Formula  Symmetry  Case  Theory  Remark  Result
monoclinic ordered In$_{0.125}$Al$_{0.875}$N  Cm  Si-on-Al substitution, site 4b at 0.25 0.25 0.5  DD-RSH-CAM  -  transition level above valence band (+1/0) 5.23 eV; transition level below conduction band (+1/0) 0.06 eV
a-La$_{20}$Al$_{20}$O$_{60}$ (at.%)  -  F-on-O substitution, mean over sites  r2SCAN  the same calculation in HSE06 failed its lab check; a learned potential made the glass  transition level above valence band (+1/0) 3.80 eV; transition level above valence band (0/-1) 3.70 eV; transition level above valence band (+1/-1) 3.75 eV
monoclinic InGaZnO$_4$ (IGZO)  P2/m  pair made of a F-on-O substitution and a Sn-on-Ga substitution, an ordered alloy  PBE0  -  transition level above valence band (+2/0) 3.11 eV
cubic ordered Mg$_{0.25}$Hg$_{0.75}$S  P-43m  Li-on-Mg substitution  DD-RSH-CAM  further charges may be stable  transition level above valence band (+1/-1) 0.73 eV; transition level below conduction band (+1/-1) 0.98 eV
triclinic Ca$_3$Na$_2$Si$_6$O$_{16}$  P-1  P-on-Si substitution, site 2i at 0.29 0.92 0.65  HSE06  -  transition level above valence band (+1/-1) 5.06 eV; transition level below conduction band (+1/-1) 1.03 eV
orthorhombic Ti$_3$O$_3$N$_2$  Cmcm  Cr-on-Ti substitution, site 8f at 0 0.14 0.55  r2SCAN with HSE06 band edges  -  transition level above valence band (+2/+1) 0.64 eV; transition level below conduction band (+2/+1) 2.10 eV; transition level above valence band (+1/0) 1.04 eV; transition level below conduction band (+1/0) 1.69 eV; transition level above valence band (0/-1) 1.36 eV; transition level below conduction band (0/-1) 1.37 eV
alpha-quartz SiO2  P3221  Mg on Si's site  HSE06  -  transition level above valence band (-1/-2) 3.03 eV; transition level below conduction band (-1/-2) 4.76 eV
ilmenite zinc metastannate  -  H in an interstitial position  r2SCAN with HSE06 band edges  -  transition level above valence band (+1/0) 3.34 eV; transition level below conduction band (+1/0) 0.02 eV
orthorhombic Tb$_2$BaS$_4$  Pnma  H in an interstitial position  DD-RSH-CAM  4f levels left out  transition level above valence band (+1/-1) 2.28 eV; transition level below conduction band (+1/-1) 0.76 eV
KTP-type rubidium titanyl phosphate  -  C-on-O substitution, site 4a at 0.11 0.81 0.53  DD-RSH-CAM  -  transition level above valence band (+4/+1) 4.18 eV; transition level below conduction band (+4/+1) 2.76 eV
monoclinic Sr$_3$B$_2$S$_6$  C2/c  interstitial S  r2SCAN with HSE06 band edges  further charges may be stable  transition level above valence band (0/-2) 1.79 eV; transition level below conduction band (0/-2) 1.51 eV
PbFCl-type NdSF  -  missing Nd atom  HSE06  further charges may be stable; 4f levels left out  transition level above valence band (+3/+1) 0.32 eV; transition level below conduction band (+3/+1) 1.84 eV; transition level above valence band (+1/-1) 1.10 eV; transition level below conduction band (+1/-1) 1.06 eV; transition level above valence band (-1/-3) 1.36 eV; transition level below conduction band (-1/-3) 0.79 eV
skippenite (Bi2TeSe2)  R-3m  N on Te's site  r2SCAN+rVV10 with HSE06 band edges  -  transition level above valence band (+1/-1) 0.14 eV; transition level below conduction band (+1/-1) 1.06 eV
orthorhombic GaZnON  Pca2$_1$  Ga-on-Zn antisite defect  r2SCAN with HSE06 band edges  -  transition level above valence band (+1/0) 2.65 eV; transition level below conduction band (+1/0) 0.03 eV
chalcopyrite zinc silicon arsenide  -  C-on-As substitution  r2SCAN with HSE06 band edges  -  transition level above valence band (0/-1) 0.03 eV; transition level below conduction band (0/-1) 1.74 eV
ordered Hf$_{0.5}$Zr$_{0.5}$O$_2$  Cmmm  Ta-on-Zr substitution  DD-RSH-CAM  -  transition level above valence band (+1/0) 5.00 eV; transition level below conduction band (+1/0) 1.45 eV; transition level above valence band (0/-1) 5.73 eV; transition level below conduction band (0/-1) 0.71 eV